- BaMnNiP2 in I-4m2, No. 119, +1.5% shear strain between [001] and [100]: PBEsol+DMFT highest long-lived on-site d-electron moment in the paramagnetic (PM) phase 0.614 μ_B, instantaneous d-shell moment (maximum over sites) 2.081 μ_B, quasiparticle mass enhancement 1/Z 1.437
- Fm-3m Co(100) on R-3m Sr3P2O8(01-15): r²SCAN+rVV10 minimum distance across the interface d_min 2.09 Å, interface dipole 1.24 eV
- Mn3Fe2RhAs3 in Amm2, No. 38: DFT (r2SCAN) Vzz(Fe) -3.54 ×10²¹ V/m², asymmetry parameter η of the Fe EFG tensor 0.74, Vzz(Rh) -2.07 ×10²¹ V/m², asymmetry parameter η of the Rh EFG tensor 0.36
- BaCuO2 (barium cuprate) in P4/nmm, No. 129: DFT (r2SCAN) atomic volume 14.8 Å^3/atom
- Zr5Ru6In in Immm: DFT (r2SCAN) ⟨V_Bader⟩(Zr) 12.8 Å³, ⟨V_Bader⟩(Ru) 20.8 Å³, ⟨V_Bader⟩(In) 16.6 Å³
- Na3POS3 in Cmc21: DFT (r2SCAN) barrier height for polarisation switching, upper bound 552 meV per atom, intrinsic coercive field Ec (upper bound) 212 MV/cm, total-energy difference E(nonpolar reference) − E(polar) 552 meV per atom
- La3YO in Pm-3m, No. 221, at 1 GPa: DFT (r2SCAN) density of states N(E) averaged over approximately EF ± 0.2 eV 0.780 states/eV per atom
- Ir2InB2 in I4/mmm, No. 139: DFT (r2SCAN) density of states at the Fermi energy including spin-orbit interaction 0.39 per eV per atom
- Lu2ZnS4 in Pnma: hybrid DFT (HSE06) computed bandgap 3.35 eV; vs experiment: band gap = 3.7 eV (olivine type)
- Cr3Pt in Pm-3n, No. 223, double counting: fixed, bands: r2scan, kelvin: 600: r²SCAN+DMFT at 600 K with a fixed double counting, paramagnetic paramagnetic DMFT band gap 0.0 eV, maximum persistent local magnetic moment along one axis in the paramagnetic state (DMFT) 1.00 μ_B, largest unscreened (instantaneous) local moment along one axis within DMFT 2.32 μ_B
- Zn2Mo3O8 in P6_3mc, No. 186, (10-10) surface, outermost layer 2 O, subsurface Zn2O2, from the bulk band edges: r²SCAN+U surface EA 4.17 eV; vs experiment: Zn2Mo3O8 (P63mc): surface electron affinity = 4.4 eV (film)
- La2CoHfO6 in P2_1/c, No. 14: r²SCAN+U Vzz(La) -12.2 ×10²¹ V/m², asymmetry parameter η of the La EFG tensor 0.18, unsigned quadrupole coupling constant (QCC) of La 60.7 MHz, position of the highest-frequency peak in the lanthanum NQR spectrum 13.0 MHz, Vzz(Co) 9.94 ×10²¹ V/m², asymmetry parameter η of the Co EFG tensor 0.44